Compound & Space group & Case & Theory & Remark & Result \\
\hline
GeSiSe$_{3}$ & C2/m & H$_{\mathrm{i}}$ & r²SCAN+rVV10 with HSE06 band edges & - & no-phonon line energy for electron trapping by the defect in charge state 0 0.96 eV; Franck–Condon shift for electron capture at charge 0 0.71 eV \\
ZnInGaO4 & R3m & V on Ga's site & HSE06 & - & no-phonon line energy for electron trapping by the defect in charge state +2 1.92 eV; Franck–Condon shift for electron capture at charge +2 0.90 eV; mean phonon energy of the q → q − 1 electron-capture transition with q = +2 93 meV; lower limit on the Huang–Rhys factor for electron capture by a center of charge +2 9.7; classical barrier height E$_{b}$ for radiationless electron capture at defect charge +2 0.29 eV; PL peak position for radiative electron capture by the +2 charge state 1.02 eV \\
CdGa$_{4}$As$_{4}$Se & R3m & V$_{\mathrm{As}}$, crystallographic site 3a located at 0, 0, 0.05 & r²SCAN with HSE06 band edges & further charges may be stable & zero-phonon line for hole capture in charge state 0 0.59 eV; Franck–Condon shift for hole capture at charge 0 0.48 eV; mean phonon energy of the q → q + 1 hole-capture transition with q = 0 14 meV; classical barrier for nonradiative hole capture in charge state 0 0.01 eV \\
Bi2ZnZrO6 & R3 & Zr on Zn's site & r²SCAN with HSE06 band edges & further charges may be stable & zero-phonon line for hole capture in charge state 0 3.04 eV; Franck–Condon shift for hole capture at charge 0 0.72 eV; mean phonon energy of the q → q + 1 hole-capture transition with q = 0 46 meV; S (Huang–Rhys, lower bound) for h⁺ capture at q = 0 15.7; classical barrier for nonradiative hole capture in charge state 0 1.87 eV; photoluminescence peak energy for radiative recombination of a valence-band hole with the defect in charge state 0 2.32 eV \\
CuSbS3 & R-3 & S vacancy & r²SCAN+rVV10 with HSE06 band edges & - & zero-phonon line for hole capture in charge state +1 0.45 eV; Franck–Condon shift for hole capture at charge +1 0.16 eV; mean phonon energy of the q → q + 1 hole-capture transition with q = +1 20 meV; S (Huang–Rhys, lower bound) for h⁺ capture at q = +1 8.2; classical barrier for nonradiative hole capture in charge state +1 0.13 eV; photoluminescence peak energy for radiative recombination of a valence-band hole with the defect in charge state +1 0.29 eV \\
chalcopyrite beryllium silicon nitride & I$\bar{4}$2d & V$_{\mathrm{Be}}$ & r²SCAN with HSE06 band edges & - & no-phonon line energy for electron trapping by the defect in charge state -1 2.19 eV; Franck–Condon shift for electron capture at charge -1 0.78 eV; mean phonon energy of the q → q − 1 electron-capture transition with q = -1 99 meV; lower limit on the Huang–Rhys factor for electron capture by a center of charge -1 7.8; classical barrier height E$_{b}$ for radiationless electron capture at defect charge -1 0.64 eV; PL peak position for radiative electron capture by the -1 charge state 1.41 eV \\
ZrSnS$_{3}$ & Pnma & V$_{\mathrm{S}}$, Wyck. 4c, x/a = 0.27, y/b = 0.25, z/c = 0.22 & r²SCAN+rVV10 with HSE06 band edges & further charges may be stable & zero-phonon line for hole capture in charge state +1 0.84 eV; Franck–Condon shift for hole capture at charge +1 0.58 eV; mean phonon energy of the q → q + 1 hole-capture transition with q = +1 14 meV; S (Huang–Rhys, lower bound) for h⁺ capture at q = +1 41.0; classical barrier for nonradiative hole capture in charge state +1 0.03 eV \\
Ca$_{2}$Hf$_{7}$O$_{16}$ & R$\bar{3}$ & N$_{\mathrm{O}}$, Wyck. 6c, x/a = 0, y/b = 0, z/c = 0.43 & r²SCAN with HSE06 band edges & further charges may be stable & no-phonon line energy for electron trapping by the defect in charge state 0 4.50 eV; Franck–Condon shift for electron capture at charge 0 1.35 eV; mean phonon energy of the q → q − 1 electron-capture transition with q = 0 54 meV; lower limit on the Huang–Rhys factor for electron capture by a center of charge 0 25.0; PL peak position for radiative electron capture by the 0 charge state 3.15 eV \\
1T-platinum disulfide & - & Mn$_{\mathrm{Pt}}$ & r²SCAN+rVV10 with HSE06 band edges & - & zero-phonon line for hole capture in charge state -1 0.90 eV; Franck–Condon shift for hole capture at charge -1 0.12 eV; mean phonon energy of the q → q + 1 hole-capture transition with q = -1 32 meV; photoluminescence peak energy for radiative recombination of a valence-band hole with the defect in charge state -1 0.78 eV \\
strontium thiocyanate & C2/c & V$_{\mathrm{Sr}}$ & r²SCAN with HSE06 band edges & further charges may be stable & no-phonon line energy for electron trapping by the defect in charge state -1 3.03 eV; Franck–Condon shift for electron capture at charge -1 0.97 eV; mean phonon energy of the q → q − 1 electron-capture transition with q = -1 53 meV; classical barrier height E$_{b}$ for radiationless electron capture at defect charge -1 1.09 eV; PL peak position for radiative electron capture by the -1 charge state 2.05 eV; emission bandwidth at room temperature for electron capture by a center of charge -1 0.61 eV \\
β-cadmium diphosphide & P4$_{3}$2$_{1}$2 & C$_{\mathrm{P}}$, site 8b, x/a = 0.02, y/b = 0.02, z/c = 0.63 & r²SCAN with HSE06 band edges & - & no-phonon line energy for electron trapping by the defect in charge state 0 1.52 eV; Franck–Condon shift for electron capture at charge 0 0.21 eV; mean phonon energy of the q → q − 1 electron-capture transition with q = 0 45 meV; lower limit on the Huang–Rhys factor for electron capture by a center of charge 0 4.7; classical barrier height E$_{b}$ for radiationless electron capture at defect charge 0 2.01 eV; PL peak position for radiative electron capture by the 0 charge state 1.31 eV \\
rhombohedral barium titanate & - & Fe$_{\mathrm{Ba}}$ & r²SCAN with HSE06 band edges & further charges may be stable & zero-phonon line for hole capture in charge state 0 2.42 eV; Franck–Condon shift for hole capture at charge 0 1.67 eV; mean phonon energy of the q → q + 1 hole-capture transition with q = 0 38 meV; S (Huang–Rhys, lower bound) for h⁺ capture at q = 0 43.7; classical barrier for nonradiative hole capture in charge state 0 0.08 eV \\
lanthanum zirconate & Fd$\bar{3}$m & La$_{\mathrm{i}}$ & r²SCAN with HSE06 band edges & further charges may be stable & zero-phonon line for hole capture in charge state +1 4.03 eV; Franck–Condon shift for hole capture at charge +1 0.85 eV; mean phonon energy of the q → q + 1 hole-capture transition with q = +1 62 meV; classical barrier for nonradiative hole capture in charge state +1 2.99 eV; photoluminescence peak energy for radiative recombination of a valence-band hole with the defect in charge state +1 3.18 eV; emission bandwidth at room temperature for hole capture by a center of charge +1 0.59 eV \\
diamond (carbon) & - & Na$_{\mathrm{i}}$ & DD-RSH-CAM & further charges may be stable & zero-phonon line for hole capture in charge state 0 4.08 eV; Franck–Condon shift for hole capture at charge 0 1.28 eV; mean phonon energy of the q → q + 1 hole-capture transition with q = 0 58 meV; S (Huang–Rhys, lower bound) for h⁺ capture at q = 0 22.1; classical barrier for nonradiative hole capture in charge state 0 1.52 eV; photoluminescence peak energy for radiative recombination of a valence-band hole with the defect in charge state 0 2.79 eV \\
Ca5Ga6O14 & Cmc21 & N on O's site, site 8b at 0.13 0.12 0.38 & r²SCAN with HSE06 band edges & further charges may be stable & zero-phonon line for hole capture in charge state -1 2.57 eV; Franck–Condon shift for hole capture at charge -1 1.10 eV; mean phonon energy of the q → q + 1 hole-capture transition with q = -1 50 meV; S (Huang–Rhys, lower bound) for h⁺ capture at q = -1 22.1; classical barrier for nonradiative hole capture in charge state -1 0.49 eV; photoluminescence peak energy for radiative recombination of a valence-band hole with the defect in charge state -1 1.47 eV \\
CuC$_{3}$NH$_{4}$I & P$\bar{1}$ & V$_{\mathrm{I}}$ & r²SCAN+rVV10 with HSE06 band edges & further charges may be stable & zero-phonon line for hole capture in charge state -1 1.59 eV; Franck–Condon shift for hole capture at charge -1 0.33 eV; mean phonon energy of the q → q + 1 hole-capture transition with q = -1 37 meV; classical barrier for nonradiative hole capture in charge state -1 1.19 eV; photoluminescence peak energy for radiative recombination of a valence-band hole with the defect in charge state -1 1.26 eV; emission bandwidth at room temperature for hole capture by a center of charge -1 0.33 eV \\
BaBiBS$_{4}$ & C2/m & V$_{\mathrm{S}}$, site multiplicity 4, Wyckoff letter i, coordinates 0.34, 0, 0.95 & r²SCAN with HSE06 band edges & - & zero-phonon line for hole capture in charge state -2 1.53 eV; Franck–Condon shift for hole capture at charge -2 0.53 eV; mean phonon energy of the q → q + 1 hole-capture transition with q = -2 21 meV; S (Huang–Rhys, lower bound) for h⁺ capture at q = -2 24.9; classical barrier for nonradiative hole capture in charge state -2 0.48 eV; photoluminescence peak energy for radiative recombination of a valence-band hole with the defect in charge state -2 1.01 eV \\
Cs$_{2}$Sn(NH$_{2}$)$_{6}$ & P$\bar{3}$ & Al$_{\mathrm{Sn}}$ & r²SCAN+rVV10 with HSE06 band edges & - & no-phonon line energy for electron trapping by the defect in charge state 0 1.86 eV; Franck–Condon shift for electron capture at charge 0 1.09 eV; mean phonon energy of the q → q − 1 electron-capture transition with q = 0 62 meV; classical barrier height E$_{b}$ for radiationless electron capture at defect charge 0 0.14 eV; PL peak position for radiative electron capture by the 0 charge state 0.77 eV; emission bandwidth at room temperature for electron capture by a center of charge 0 0.67 eV \\
ZnGa2S4 & P-42m & S vacancy & r²SCAN with HSE06 band edges & - & no-phonon line energy for electron trapping by the defect in charge state +2 1.66 eV; Franck–Condon shift for electron capture at charge +2 0.94 eV; mean phonon energy of the q → q − 1 electron-capture transition with q = +2 16 meV; lower limit on the Huang–Rhys factor for electron capture by a center of charge +2 59.1; classical barrier height E$_{b}$ for radiationless electron capture at defect charge +2 0.14 eV; PL peak position for radiative electron capture by the +2 charge state 0.72 eV \\
Hf$_{3}$O$_{3}$N$_{2}$ & Cmcm & V$_{\mathrm{N}}$ & r²SCAN with HSE06 band edges & further charges may be stable & no-phonon line energy for electron trapping by the defect in charge state +2 2.54 eV; Franck–Condon shift for electron capture at charge +2 0.76 eV; mean phonon energy of the q → q − 1 electron-capture transition with q = +2 55 meV; lower limit on the Huang–Rhys factor for electron capture by a center of charge +2 13.9; classical barrier height E$_{b}$ for radiationless electron capture at defect charge +2 1.05 eV; PL peak position for radiative electron capture by the +2 charge state 1.78 eV \\
Y3InO6 & R-3 & O vacancy, site 18f at 0.03 0.21 0.4 & r²SCAN with HSE06 band edges & further charges may be stable & zero-phonon line for hole capture in charge state +1 2.78 eV; Franck–Condon shift for hole capture at charge +1 1.16 eV; mean phonon energy of the q → q + 1 hole-capture transition with q = +1 44 meV; S (Huang–Rhys, lower bound) for h⁺ capture at q = +1 26.6; classical barrier for nonradiative hole capture in charge state +1 0.57 eV; photoluminescence peak energy for radiative recombination of a valence-band hole with the defect in charge state +1 1.62 eV \\
Sr$_{7}$Hf(BO$_{3}$)$_{6}$ & R$\bar{3}$ & V$_{\mathrm{B}}$ & r²SCAN with HSE06 band edges & further charges may be stable & zero-phonon line for hole capture in charge state -3 3.08 eV; Franck–Condon shift for hole capture at charge -3 1.19 eV; mean phonon energy of the q → q + 1 hole-capture transition with q = -3 36 meV; S (Huang–Rhys, lower bound) for h⁺ capture at q = -3 32.9; classical barrier for nonradiative hole capture in charge state -3 0.75 eV; photoluminescence peak energy for radiative recombination of a valence-band hole with the defect in charge state -3 1.89 eV \\
Ra$_{2}$In$_{2}$O$_{5}$ & Ima2 & V$_{\mathrm{In}}$, site 4b, x/a = 0.25, y/b = 0.56, z/c = 0.02 & r²SCAN with HSE06 band edges & further charges may be stable & zero-phonon line for hole capture in charge state -1 1.22 eV; Franck–Condon shift for hole capture at charge -1 0.83 eV; mean phonon energy of the q → q + 1 hole-capture transition with q = -1 48 meV; S (Huang–Rhys, lower bound) for h⁺ capture at q = -1 17.4; classical barrier for nonradiative hole capture in charge state -1 0.04 eV \\
antifluorite lithium oxide & - & Zn$_{\mathrm{Li}}$ & r²SCAN with HSE06 band edges & - & zero-phonon line for hole capture in charge state 0 5.57 eV; Franck–Condon shift for hole capture at charge 0 1.48 eV; mean phonon energy of the q → q + 1 hole-capture transition with q = 0 71 meV; S (Huang–Rhys, lower bound) for h⁺ capture at q = 0 21.0; photoluminescence peak energy for radiative recombination of a valence-band hole with the defect in charge state 0 4.08 eV \\